Crystal & Space group & Functional & Result \\
\hline
Cs4Ag3AuI8 (cesium silver gold iodide) & P1 & r2SCAN+rVV10 & conventional cell volume (Z = 1) 651.4 Å³ \\
Ti-Nb-Mn compound Ti3NbMn4 & Pmmm & r²SCAN & unit cell volume (8 atoms) 106.4 Å³ \\
Na3Y2GaO6 & C2/m & r²SCAN & conventional cell volume 303.4 Å³; number of formula units Z 2 \\
NbNi2Si & Fm-3m & SevenNet-0 (machine-learned potential) & unit cell volume 206.7 Å³; number of atoms in the cell 16; volume per atom 12.92 Å³ \\
Rb2CaV2O7 (rubidium calcium vanadium oxide) & P21/c & r²SCAN & unit-cell volume (48 atoms) 829.0 Å³ \\
Hf3SnO8 (hafnium tin oxide) & P-4m2 & GGA-PBEsol & unit-cell volume (12 atoms) 131.9 Å³ \\
Rb3La2CeTe6 (rubidium lanthanum cerium telluride) & C2/m & r2SCAN+rVV10 & unit-cell volume (24 atoms) 965.0 Å³ \\
Mg2ScMoO6 (magnesium scandium molybdenum oxide) & C2/m & r²SCAN & volume of the conventional unit cell 220.9 Å³; number of atoms in the cell 20 \\
Ga2AlN3 (gallium aluminum nitride) & P3m1 & GGA-PBE & volume of the conventional unit cell (6 atoms) 68.34 Å³; volume per atom 11.39 Å³ \\
TaBiCaSrO6 & R3 & r²SCAN & unit cell volume (hexagonal axes, Z = 3) 434.4 Å³ \\
Ti-Ta-Ag-Al compound TiTaAgAl3 & Amm2 & GGA-PBE & unit cell volume (Z = 2) 198.6 Å³; volume per atom 16.55 Å³ \\
Zn2CuGaSe4 (zinc copper gallium selenide) & Fmm2 & GGA-PBEsol & conventional cell volume 704.7 Å³; number of atoms in the cell 32 \\
Ti-Rh-Cu-Sn compound TiRhCuSn & F-43m & HSE06 & conventional cell volume (16 atoms) 244.4 Å³; volume per atom 15.28 Å³ \\
CuS (copper sulfide) & Cmcm & MACE-MPA-0 (machine-learned potential) & unit cell volume (Z = 12) 409.4 Å³ \\
ZrSnW2N6 & P21/c & r2SCAN+rVV10 & cell volume V (40 atoms) 507.2 Å³ \\
Eu2SnS4 (europium tin sulfide) & Ama2 & GGA-PBE & cell volume 738.4 Å³; number of formula units Z 4 \\
Na3Li5Cl8 (sodium lithium chloride) & R-3m & r²SCAN & conventional cell volume (hexagonal axes, 48 atoms) 899.5 Å³; volume per atom 18.74 Å³ \\
rock-salt NaBr & Fm-3m & GGA-PBE & unit cell volume (Z = 4) 220.9 Å³ \\
CuZn2GaTe4 (copper zinc gallium telluride) & I-42m & HSE06 & unit-cell volume 453.6 Å³; number of atoms in the cell 16 \\
V2In4Fe8BaO24 & P-3m1 & r2SCAN+U & unit cell volume 485.9 Å³; number of atoms in the cell 39 \\
PtSnMoTe6 (platinum tin molybdenum telluride) & P3m1 & rev-vdW-DF2 & cell volume V 245.4 Å³; number of atoms in the cell 9 \\
Hf-Co compound Hf2Co & I4/mcm & r2SCAN+SOC & volume of the conventional unit cell (Z = 4) 212.9 Å³ \\
cubic InN & - & r²SCAN & conventional cell volume 125.0 Å³; number of formula units Z 4; volume per atom 15.62 Å³ \\
Nb3C3Sb & P4/mmm & r²SCAN & unit cell volume 1082 Å³; number of formula units Z 11 \\